Simulation summary

At the rev-vdW-DF2 level, Mg2SnTe3 [P-3m1] shows a density of states within about 0.2 eV of the Fermi energy of 0.075 states/eV per atom.